Calculated properties

We ran r²SCAN shifted to the HSE06 gap on Y3MnGaS7 (P63) and found that its n_∞ is 2.50, its high-frequency dielectric constant ε_∞ is 6.24, its index of refraction at 589 nm is 2.64, its long-wavelength birefringence is 0.054, its optical anisotropy Δn (589 nm) is 0.082 and its V_d is 13.

When C2GeSnV4 (P-3m1) (m/n superlattice, m = 2, n = 2) is calculated with r2SCAN, the D_calc is 6.920 g/cm³, the mean nearest-neighbor separation is 2.212 angstrom, the unit-cell parameter a is 3.053 angstrom, the c-axis length is 24.91 angstrom, the average distance between Sn and its 12 nearest neighbours is 2.956 angstrom and the average distance between Ge and its 12 nearest neighbours is 2.830 angstrom.

We ran r2SCAN on Gd2Hf2O5S2 (I4/mmm) and found that its net magnetization is 0.00 μ_B/atom.

When the (11-20) surface of MgZn2N2 (P-3m1) (6.6 Å film) is calculated with r2SCAN, the conduction band minimum below the vacuum level is 3.57 eV.